Q: What does r2SCAN+SOC give for Cu2CoTi3S8 (space group R-3m)?
A: The Cu orbital magnetic moment (spin quantization axis along c) is 0.002 μ_B, the Ti orbital magnetic moment (spin quantization axis along c) is -0.003 μ_B, the μ_orb of Cu (spins ∥ a) is 0.004 μ_B and the μ_orb of Ti (spins ∥ a) is -0.003 μ_B.

Task: estimate the r2SCAN+SOC result for Al20CeCr2 (space group Fd-3m, No. 227).
Answer: μ_orb of Ce (spins ∥ a) -0.125 μ_B and μ_orb of Cr (spins ∥ a) -0.006 μ_B